First-principles data

Crystal  Space group  Theory  Result
CdInBr3  Pnma, #62  hybrid DFT (HSE06)  volume of the unit cell (20 atoms) 645.0 Å³; volume per atom 32.25 Å³
Ti3TaCoAl5  P4mm  DFT-PBEsol  volume of the unit cell (10 atoms) 149.7 Å³
Cu2MgSiSe4  Pmn21  DFT (r2SCAN)  volume of the unit cell (16 atoms) 351.5 Å³; volume per atom 21.97 Å³
half-Heusler TiNiGe  -  DFT (LDA)  volume of the unit cell 169.9 Å³; number of formula units Z 4
Rh3Pt5Zn4  P4/mmm, #123  DFT (r2SCAN)  volume of the unit cell (Z = 1) 169.7 Å³; volume per atom 14.14 Å³
Ag2PbSTe2  Cmc2_1, #36  DFT (r2SCAN)  volume of the unit cell (Z = 4) 752.7 Å³
IrCu  P-6m2, #187  DFT (r2SCAN)  volume of the unit cell (2 atoms) 26.49 Å³; volume per atom 13.25 Å³
copper barium tin selenide  Ama2, #40  r²SCAN+rVV10  volume of the unit cell (Z = 4) 835.5 Å³
Sc3AlN4  Cmmm, #65  MS1  volume of the unit cell 173.2 Å³; number of formula units Z 2; volume per atom 10.83 Å³
Y8Ge5Se  I-4, #82  DFT (r2SCAN)  volume of the unit cell 686.3 Å³; number of formula units Z 2
Pb5C4Ge  R3m, #160  rev-vdW-DF2  volume of the unit cell (hexagonal axes, 30 atoms) 641.8 Å³; volume per atom 21.39 Å³
Cs2Bi4O11  C2/m, #12  DFT (r2SCAN)  volume of the unit cell 1271 Å³; number of formula units Z 4